First-principles data

[r2SCAN+rVV10] a-C76H11Si13 (2.265 g/cc) (remark: a learned potential made the glass; this method failed its lab check; its conductivities tend to be low): Allen–Feldman (AF) thermal conductivity at T = 300 K = 1.16 W/(m K), thermal diffusivity a (T = 300 K) = 0.639 mm²/s